Computed values

Ge1 Mn2 (P6<sub>3</sub>/mmc), (11-20) face, top layer Ge1 Mn2, then Ge1 Mn2 by r²SCAN -> displacement of surface germanium atoms away from the middle of the slab 0.18 angstrom
alpha-bismuth tetratitanate by r²SCAN -> low-frequency dielectric constant 56.1 [lab value: static permittivity 51 (microwave dielectric ceramic)]